Calculated properties

WTiS4 in P-6m2 / PBEsol+DMFT / long-time d-shell moment in the paramagnet (maximum over sites) 0.099 μB / largest instantaneous d-electron local moment 1.473 μB / quasiparticle mass renormalization 1.076
CoRh3Pt2Al8 in Cm / SevenNet-l3i5 (machine-learned potential) / formation energy per atom -0.9 eV per atom
CdZnSi2P4 in I-4 / DD-r2SCANH with spin-orbit coupling / DD-r2SCANH minimum direct gap minus fundamental gap 0.00 eV
rhombohedral bismuth telluride (0001)/orthorhombic dicesium trisulfide (110) junction / r2SCAN+rVV10 with HSE06 band edges / barrier height for holes going from Bi2Te3 to Cs2S3 -0.178 eV / barrier height for electrons going from Cs2S3 to Bi2Te3 -2.33 eV
Mg3ZnO4 in P4/mmm, p-type transport / HSE06+SOC / highest power factor normalised by the relaxation time at 300 K 16 ×10¹⁰ W/(m K² s) / highest power factor normalised by the relaxation time at 600 K 29 ×10¹⁰ W/(m K² s) / highest power factor normalised by the relaxation time at 900 K 41 ×10¹⁰ W/(m K² s)
PbZr3O7 in P21/m / HSE06 / theoretical energy gap 4.2 eV
half-Heusler TiIrAs / r2SCAN / wavenumber ν̃ of the most intense IR line 257 cm-1 / integrated intensity of the strongest infrared absorption band 747 km/mol / ΣI_IR 1180 km/mol / maximum polar LO phonon wavenumber 290 cm-1
CsRbMg3SiAs4 in P2 / PBEsol / lowest zone-center optical phonon frequency (negative if imaginary) 41.34 cm-1
Cu2InGaSe4 in I-4 / LDA / formation energy per atom -0.4 eV per atom
HfZrSi2 in Pmc21 / r2SCAN / 44 component of the elastic stiffness tensor in Voigt notation 103 GPa / 55 component of the elastic stiffness tensor in Voigt notation 149 GPa / 66 component of the elastic stiffness tensor in Voigt notation 84.9 GPa
BaHf4(PO4)6 in R-3, at 300 K / r2SCAN / C_V 1.86 MJ/(m³ K)
I4/m Ti5Te4(100) on Pm-3m TaIr3(100) / r2SCAN+rVV10 / W_sep 2.92 J m⁻² / shortest nearest-neighbour distance across the interface 2.35 Å / CPD -1.14 eV
Al2In2NPAs2 in Pmm2 / revTPSS (remark: doubtful: it includes the strain energy of another functional's geometry) / formation energy per atom -0.2 eV per atom
K5Pu3O12 in P-62m / r2SCAN (remark: metallic, and in good metals electrons carry most of the heat) / Pugh's ductility index (B/G) 1.90 / longitudinal sound velocity 3.93 km/s / shear-wave speed c_s 2.18 km/s / Debye-averaged speed of sound 2.43 km/s / Θ_D 282 K / κ_min 0.70 W/(m·K)
Mg30CdZnO32 in P4/mmm / HSE06 / theoretical E_g (with SOC) 5.72 eV
(110)-oriented CdBeSe2 surface in I-42d / r2SCAN / surface energy γ 0.4 J m⁻²
Sr2ZnF6 in Cmce, electrons / r2SCAN+SOC / Seebeck coefficient at 300 K and a carrier concentration of 1e+18 cm⁻³ -435 uV/K / Seebeck coefficient at 300 K and a carrier concentration of 1e+19 cm⁻³ -242 uV/K / Seebeck coefficient at 300 K and a carrier concentration of 1e+20 cm⁻³ -86 uV/K / Seebeck coefficient at 300 K and a carrier concentration of 1e+21 cm⁻³ -21 uV/K
Al5As3Se3 in Pmm2, at 1.5 GPa / HSE06 / cell volume per atom 23 Å³ per atom
Rb2LiLuF6 in Fm-3m / r2SCAN / valence-band separation E_v1 − E_v2 0.00 eV
La2CoSnO6 in P21/c / r2SCAN+U / Pugh's ductility index (B/G) 2.46 / longitudinal sound velocity 5.88 km/s / shear-wave speed c_s 3.02 km/s / Debye-averaged speed of sound 3.38 km/s / Θ_D 427 K / κ_min 1.2 W/(m·K)
LiYbSb in Pnma / r2SCAN+SOC (remark: The undoped crystal's own electrons and holes change the coefficient by 10 μV/K or more up to 10²¹ per cm³ at 300 K, up to 10²¹ at 600 K and up to 10²¹ at 900 K, and the second set's often at heavier doping and lower temperature too. Those values, of which some even have their sign reversed, hang on the overlap, and on giving electrons and holes the same relaxation time. r2SCAN can close a real gap; The holes are so heavy that they may hop rather than move in bands, which the calculation assumes) / intrinsic thermopower at 300 K -76 uV/K / intrinsic thermopower at 600 K -78 uV/K / intrinsic thermopower at 900 K -73 uV/K
YGa2 in I41/amd / r2SCAN / theoretical energy gap 0.0 eV [experiment: YGa2 (C32, P6/mmm): band gap 0 eV (a metal, no gap)]
MgLa2SiO6 in C2/m, on the lattice of MgLa2TiO6 / HSE06+BSE (remark: doubtful) / E_b (lowest direct exciton) 0.494 eV / refractive index at 589 nm including excitonic effects 2.135
Ti2RuIr in P4/mmm / r2SCAN / 400–700 nm absorption cross section per volume of a sphere in water in the small-particle limit 7.3 μm²/μm³ / 700–1350 nm absorption cross section per volume of a sphere in water in the small-particle limit 5.4 μm²/μm³
C2H4K2N2O5 in P21/c / r2SCAN+rVV10 / minimum oxygen–hydrogen bond distance d_min 0.98 Å / minimum carbon–hydrogen bond distance d_min 1.09 Å / minimum carbon–oxygen bond distance d_min 1.25 Å / nearest-neighbour spacing d(N–N) 1.29 Å / minimum oxygen–nitrogen bond distance d_min 1.29 Å / minimum potassium–oxygen bond distance d_min 2.67 Å
BeGeAsP in I212121, (011) surface, ending in half a plane of As over Be, from the bulk band edges / HSE06 / surface electron affinity χ 3.5 eV
glassy aluminum boron oxide (Al0.74B0.26O1.5) / r2SCAN (remark: a learned potential made the glass) / total dielectric constant (electronic + ionic) 7.067
Y2MgPt4Ga3 in P-4m2 / r2SCAN / shear modulus 38.8 GPa / Young modulus 106 GPa / negative ratio of transverse to axial strain 0.37 / ρ_calc 10.7 g cm⁻³ / bulk modulus under hydrostatic loading 132 GPa / Ranganathan–Ostoja-Starzewski anisotropy index 1.1
Ti2O(PO4)2 in C2/m, at 300 K / r2SCAN / κ_ph ∥ a 3.9 W/(m·K) / b-direction phonon thermal conductivity k_ph 7.6 W/(m·K) / lattice thermal conductivity κ_l in the c direction 3.0 W/(m·K)
Y2Fe2Ni15 in R-3m / r2SCAN, from the optical spectrum / plasma frequency of the conduction electrons 3.28 eV
SrW0.65Mo0.35O4 in I41/a, random alloy / HSE06 / theoretical energy gap 5.4 eV
Al5P2As2Sb in I-4m2 / LDA / cell volume per atom 22 Å³ per atom